Q: What does r2SCAN give for Cu<sub>2</sub>NiSnSe<sub>4</sub> (copper nickel tin selenide) (C2)?
A: The stiffness matrix element C<sub>46</sub> is -5.5 GPa.

Q: What does r2SCAN give for 14H-carborundum?
A: The stiffness matrix element C<sub>11</sub> is 522 GPa, the stiffness matrix element C<sub>12</sub> is 110 GPa, the stiffness matrix element C<sub>13</sub> is 51.9 GPa, the stiffness matrix element C<sub>33</sub> is 575 GPa, the stiffness matrix element C<sub>44</sub> is 175 GPa and the stiffness matrix element C<sub>14</sub> is -0.1 GPa.

Q: What does r²SCAN+rVV10 give for C5H4BrCl2CuN (C2/c)?
A: The stiffness matrix element C<sub>46</sub> is 1.0 GPa.

Q: What does r²SCAN+rVV10 give for C12H20N14Ni (P-1)?
A: The stiffness matrix element C<sub>11</sub> is 53.3 GPa, the stiffness matrix element C<sub>12</sub> is 7.0 GPa, the stiffness matrix element C<sub>13</sub> is 18.3 GPa, the stiffness matrix element C<sub>22</sub> is 31.6 GPa, the stiffness matrix element C<sub>23</sub> is 15.3 GPa and the stiffness matrix element C<sub>33</sub> is 27.4 GPa.

Task: estimate the r2SCAN result for Ba3MgSn2 (Ibam).
Answer: stiffness matrix element C<sub>44</sub> 14.2 GPa, stiffness matrix element C<sub>55</sub> 18.1 GPa and stiffness matrix element C<sub>66</sub> 17.4 GPa

Task: estimate the r2SCAN result for Ag<sub>2</sub>AlS<sub>4</sub>Sb (P1).
Answer: stiffness matrix element C<sub>45</sub> -2.9 GPa, stiffness matrix element C<sub>46</sub> 0.7 GPa and stiffness matrix element C<sub>56</sub> -0.8 GPa

Task: estimate the r2SCAN result for AgMg<sub>8</sub>Rh<sub>2</sub> (C2/m).
Answer: stiffness matrix element C<sub>11</sub> 107 GPa, stiffness matrix element C<sub>12</sub> 48.6 GPa, stiffness matrix element C<sub>13</sub> 28.6 GPa, stiffness matrix element C<sub>22</sub> 105 GPa, stiffness matrix element C<sub>23</sub> 43.7 GPa and stiffness matrix element C<sub>33</sub> 119 GPa

Task: estimate the r²SCAN+rVV10 result for As<sub>5</sub>FLa<sub>6</sub> (C2/m).
Answer: stiffness matrix element C<sub>44</sub> 49.1 GPa, stiffness matrix element C<sub>55</sub> 51.5 GPa, stiffness matrix element C<sub>66</sub> 37.0 GPa, stiffness matrix element C<sub>15</sub> -17.0 GPa, stiffness matrix element C<sub>25</sub> 15.6 GPa and stiffness matrix element C<sub>35</sub> 0.5 GPa

Q: What does r2SCAN give for Ag<sub>2</sub>SeO<sub>3</sub> (silver(I) selenite) (P2<sub>1</sub>/c)?
A: The stiffness matrix element C<sub>11</sub> is 65.4 GPa, the stiffness matrix element C<sub>12</sub> is 42.1 GPa, the stiffness matrix element C<sub>13</sub> is 36.9 GPa, the stiffness matrix element C<sub>22</sub> is 58.6 GPa, the stiffness matrix element C<sub>23</sub> is 43.1 GPa and the stiffness matrix element C<sub>33</sub> is 48.3 GPa.

Q: What does r2SCAN give for Au<sub>2</sub>Cu<sub>2</sub>Pd<sub>3</sub> (C2/m)?
A: The stiffness matrix element C<sub>11</sub> is 244 GPa, the stiffness matrix element C<sub>12</sub> is 140 GPa, the stiffness matrix element C<sub>13</sub> is 123 GPa, the stiffness matrix element C<sub>22</sub> is 212 GPa, the stiffness matrix element C<sub>23</sub> is 162 GPa and the stiffness matrix element C<sub>33</sub> is 221 GPa.

Q: What does r²SCAN+rVV10 give for Ca<sub>2</sub>PSbZn (P2<sub>1</sub>/m)?
A: The stiffness matrix element C<sub>11</sub> is 64.0 GPa, the stiffness matrix element C<sub>12</sub> is 27.4 GPa, the stiffness matrix element C<sub>13</sub> is 22.6 GPa, the stiffness matrix element C<sub>22</sub> is 118 GPa, the stiffness matrix element C<sub>23</sub> is 24.0 GPa and the stiffness matrix element C<sub>33</sub> is 62.1 GPa.

Task: estimate the r2SCAN result for As<sub>2</sub>CoCuZr<sub>4</sub> (Pm).
Answer: stiffness matrix element C<sub>11</sub> 274 GPa, stiffness matrix element C<sub>12</sub> 87.5 GPa, stiffness matrix element C<sub>13</sub> 80.2 GPa, stiffness matrix element C<sub>22</sub> 236 GPa, stiffness matrix element C<sub>23</sub> 108 GPa and stiffness matrix element C<sub>33</sub> 209 GPa

Q: What does r2SCAN give for Nd<sub>4</sub>O<sub>4</sub>Se<sub>3</sub> (Amm2)?
A: The stiffness matrix element C<sub>11</sub> is 167 GPa, the stiffness matrix element C<sub>12</sub> is 49.9 GPa, the stiffness matrix element C<sub>13</sub> is 49.4 GPa, the stiffness matrix element C<sub>22</sub> is 185 GPa, the stiffness matrix element C<sub>23</sub> is 61.3 GPa and the stiffness matrix element C<sub>33</sub> is 129 GPa.

Q: What does r2SCAN give for BaAgAu2Ga2 (P-3m1)?
A: The stiffness matrix element C<sub>11</sub> is 122 GPa, the stiffness matrix element C<sub>12</sub> is 65.0 GPa, the stiffness matrix element C<sub>13</sub> is 41.0 GPa, the stiffness matrix element C<sub>33</sub> is 95.7 GPa, the stiffness matrix element C<sub>44</sub> is 20.3 GPa and the stiffness matrix element C<sub>14</sub> is 6.9 GPa.

Q: What does r2SCAN give for Co<sub>2</sub>Nb<sub>2</sub>Pd (P4/mbm)?
A: The stiffness matrix element C<sub>11</sub> is 312 GPa, the stiffness matrix element C<sub>12</sub> is 122 GPa, the stiffness matrix element C<sub>13</sub> is 150 GPa, the stiffness matrix element C<sub>33</sub> is 315 GPa, the stiffness matrix element C<sub>44</sub> is 98.1 GPa and the stiffness matrix element C<sub>66</sub> is 110 GPa.

Q: What does r²SCAN+rVV10 give for As<sub>3</sub>La<sub>8</sub>PSe<sub>4</sub> (R-3m)?
A: The stiffness matrix element C<sub>11</sub> is 129 GPa, the stiffness matrix element C<sub>12</sub> is 39.5 GPa, the stiffness matrix element C<sub>13</sub> is 56.0 GPa, the stiffness matrix element C<sub>33</sub> is 107 GPa, the stiffness matrix element C<sub>44</sub> is 60.5 GPa and the stiffness matrix element C<sub>14</sub> is -23.7 GPa.

Task: estimate the r2SCAN result for Ag<sub>5</sub>Ni<sub>2</sub>Y<sub>4</sub> (P2/m).
Answer: stiffness matrix element C<sub>44</sub> 30.0 GPa, stiffness matrix element C<sub>55</sub> 25.7 GPa, stiffness matrix element C<sub>66</sub> 27.2 GPa, stiffness matrix element C<sub>15</sub> -5.3 GPa, stiffness matrix element C<sub>25</sub> -1.6 GPa and stiffness matrix element C<sub>35</sub> 5.9 GPa

Task: estimate the r2SCAN result for Ba2AgIn (P21/m).
Answer: stiffness matrix element C<sub>46</sub> -0.3 GPa

Q: What does r2SCAN give for Ca<sub>2</sub>Ge<sub>3</sub>Pd<sub>4</sub>Si (P-4m2)?
A: The stiffness matrix element C<sub>11</sub> is 141 GPa, the stiffness matrix element C<sub>12</sub> is 57.8 GPa, the stiffness matrix element C<sub>13</sub> is 98.2 GPa, the stiffness matrix element C<sub>33</sub> is 143 GPa, the stiffness matrix element C<sub>44</sub> is 37.3 GPa and the stiffness matrix element C<sub>66</sub> is 20.9 GPa.

Q: What does r2SCAN give for CoRuSi<sub>2</sub>Zr (I-4m2)?
A: The stiffness matrix element C<sub>11</sub> is 321 GPa, the stiffness matrix element C<sub>12</sub> is 144 GPa, the stiffness matrix element C<sub>13</sub> is 131 GPa, the stiffness matrix element C<sub>33</sub> is 339 GPa, the stiffness matrix element C<sub>44</sub> is 101 GPa and the stiffness matrix element C<sub>66</sub> is 133 GPa.

Q: What does r2SCAN give for MnNb<sub>3</sub>Se<sub>6</sub> (P6<sub>3</sub>22)?
A: The stiffness matrix element C<sub>11</sub> is 162 GPa, the stiffness matrix element C<sub>12</sub> is 46.7 GPa, the stiffness matrix element C<sub>13</sub> is 29.7 GPa, the stiffness matrix element C<sub>33</sub> is 86.1 GPa and the stiffness matrix element C<sub>44</sub> is 35.8 GPa.

Task: estimate the r2SCAN result for AlIn<sub>3</sub>P<sub>4</sub> (P-43m).
Answer: stiffness matrix element C<sub>11</sub> 107 GPa, stiffness matrix element C<sub>12</sub> 57.1 GPa and stiffness matrix element C<sub>44</sub> 49.9 GPa

Task: estimate the r2SCAN result for AlCa<sub>2</sub>NbO<sub>6</sub> (P2<sub>1</sub>/c).
Answer: stiffness matrix element C<sub>11</sub> 328 GPa, stiffness matrix element C<sub>12</sub> 119 GPa, stiffness matrix element C<sub>13</sub> 121 GPa, stiffness matrix element C<sub>22</sub> 324 GPa, stiffness matrix element C<sub>23</sub> 119 GPa and stiffness matrix element C<sub>33</sub> 329 GPa

Q: What does r2SCAN give for AuGaZr (P6<sub>3</sub>mc)?
A: The stiffness matrix element C<sub>11</sub> is 236 GPa, the stiffness matrix element C<sub>12</sub> is 118 GPa, the stiffness matrix element C<sub>13</sub> is 77.7 GPa, the stiffness matrix element C<sub>33</sub> is 183 GPa and the stiffness matrix element C<sub>44</sub> is 75.1 GPa.

Task: estimate the r2SCAN result for B<sub>24</sub>Ba<sub>3</sub>Y (P4/mmm).
Answer: stiffness matrix element C<sub>11</sub> 427 GPa, stiffness matrix element C<sub>12</sub> 25.1 GPa, stiffness matrix element C<sub>13</sub> 24.8 GPa, stiffness matrix element C<sub>33</sub> 423 GPa, stiffness matrix element C<sub>44</sub> 85.4 GPa and stiffness matrix element C<sub>66</sub> 101 GPa

Q: What does r2SCAN give for PdZn<sub>7</sub> (Fm-3m)?
A: The stiffness matrix element C<sub>11</sub> is 141 GPa, the stiffness matrix element C<sub>12</sub> is 99.5 GPa and the stiffness matrix element C<sub>44</sub> is 59.3 GPa.

Q: What does r2SCAN give for Nb<sub>2</sub>Te (C2/m)?
A: The stiffness matrix element C<sub>11</sub> is 145 GPa, the stiffness matrix element C<sub>12</sub> is 61.0 GPa, the stiffness matrix element C<sub>13</sub> is 65.2 GPa, the stiffness matrix element C<sub>22</sub> is 195 GPa, the stiffness matrix element C<sub>23</sub> is 75.4 GPa and the stiffness matrix element C<sub>33</sub> is 189 GPa.

Q: What does r2SCAN give for NaCdVO4 (Cmcm)?
A: The stiffness matrix element C<sub>44</sub> is 35.7 GPa, the stiffness matrix element C<sub>55</sub> is 30.7 GPa and the stiffness matrix element C<sub>66</sub> is 25.8 GPa.

Q: What does r2SCAN give for AgAu<sub>7</sub>Sb<sub>2</sub>Sn<sub>2</sub> (I4/mmm)?
A: The stiffness matrix element C<sub>11</sub> is 96.6 GPa, the stiffness matrix element C<sub>12</sub> is 76.0 GPa, the stiffness matrix element C<sub>13</sub> is 63.2 GPa, the stiffness matrix element C<sub>33</sub> is 128 GPa, the stiffness matrix element C<sub>44</sub> is 16.2 GPa and the stiffness matrix element C<sub>66</sub> is 27.8 GPa.

Q: What does r2SCAN give for B-type dysprosium(III) oxide?
A: The stiffness matrix element C<sub>46</sub> is 7.7 GPa.

Task: estimate the r2SCAN result for ScPd5Ge (P4/mmm).
Answer: stiffness matrix element C<sub>11</sub> 226 GPa, stiffness matrix element C<sub>12</sub> 137 GPa, stiffness matrix element C<sub>13</sub> 122 GPa, stiffness matrix element C<sub>33</sub> 233 GPa, stiffness matrix element C<sub>44</sub> 72.4 GPa and stiffness matrix element C<sub>66</sub> 91.1 GPa

Q: What does r2SCAN give for Y8NSe3S3 (R-3m)?
A: The stiffness matrix element C<sub>11</sub> is 155 GPa, the stiffness matrix element C<sub>12</sub> is 42.4 GPa, the stiffness matrix element C<sub>13</sub> is 56.1 GPa, the stiffness matrix element C<sub>33</sub> is 136 GPa, the stiffness matrix element C<sub>44</sub> is 66.1 GPa and the stiffness matrix element C<sub>14</sub> is -21.6 GPa.